Formula & Symmetry & Method & Cell volume V (Z = 1) [Å³] \\
\hline
CuRu₂W & Pmmm, orthorhombic & GGA-PBEsol & 54.17 \\